Simulation summary

When an As-site vacancy (V_As) in ZnGaAsS in R3m is calculated with r²SCAN with HSE06 band edges (remark: further charges may be stable), the E_ZPL (electron capture, initial charge 0) is 1.14 eV, the reorganisation energy λ for electron capture by a centre of charge 0 is 0.37 eV, the average vibrational quantum for electron capture by a centre of charge 0 is 22 meV, the Huang–Rhys factor S (lower bound, electron capture, q = 0) is 16.9, the classical barrier for nonradiative electron capture in the 0 charge state is 0.40 eV and the PL peak position for radiative electron capture by the 0 charge state is 0.77 eV.